DFT results

When half-Heusler GdPdBi is calculated with r²SCAN+rVV10, the gap slope with pressure is 1.0 meV/GPa, the calculated gap slope with log volume is -0.09 eV, the calculated least direct gap slope with log volume is -6.31 eV, the log moment slope with log volume is 0.03 and the hydrostatic bulk modulus is 88.5 GPa.